Simulation summary

Task: estimate the PBEsol result for Cd₂ZnSeTe₂ in P3m1.
Answer: volume of the unit cell 360.9 Å³, number of atoms in the cell 12 and volume per atom 30.07 Å³

Q: What does PBEsol give for Co₂Sn₃Pb in Fmm2?
A: The cell volume V is 440.3 Å³ and the number of formula units Z is 4.

Task: estimate the MS2 result for karrooite (MgTi₂O₅) in Cmcm.
Answer: cell volume 362.6 Å³, number of formula units Z 4 and volume per atom 11.33 Å³

Q: What does LDA give for K₃BiCl₆ in Fm3̄m?
A: The conventional cell volume (40 atoms) is 1314 Å³.

Q: What does PBEsol give for LaPdSb in P6₃mc?
A: The unit cell volume (6 atoms) is 146.3 Å³ and the volume per atom is 24.38 Å³.

Task: estimate the r2SCAN+U result for K₃Fe(SO₄)₃ in R3̄.
Answer: unit cell volume (hexagonal axes) 1692 Å³ and number of formula units Z 6

Q: What does r2SCAN give for Cu₂ZrRuO₆ in C2/m?
A: The volume of the conventional unit cell (Z = 4) is 492.8 Å³.

Q: What does HSEsol give for BaSn₂Ge in I4̄2m?
A: The unit-cell volume (Z = 8) is 902.3 Å³.

Q: What does r2SCAN+U give for RbCrF6 in R-3?
A: The unit cell volume (hexagonal axes) is 358.6 Å³ and the number of atoms in the cell is 24.

Task: estimate the r2SCAN+rVV10 result for SrGe2Br3Cl3 in Cm.
Answer: cell volume V (18 atoms) 521.5 Å³

Task: estimate the r2SCAN+SOC result for ScPdSi in P6̄m2.
Answer: unit cell volume (Z = 2) 99.39 Å³

Q: What does r2SCAN give for ZnInCl₃ in R3m?
A: The unit cell volume (hexagonal axes) is 354.4 Å³, the number of formula units Z is 3 and the volume per atom is 23.63 Å³.

Q: What does r2SCAN give for YIn₃O₃ in P3?
A: The unit-cell volume (Z = 11) is 1383 Å³.

Task: estimate the PBEsol result for SnHf₂SiO₈ in Pm.
Answer: unit cell volume 134.0 Å³ and number of formula units Z 1

Task: estimate the AM05 result for Sc4Ga5Si3 in Cm.
Answer: cell volume 410.2 Å³ and number of formula units Z 2

Q: What does HSE06 give for IrPtCu₂ in P4mm?
A: The unit cell volume (Z = 1) is 53.24 Å³.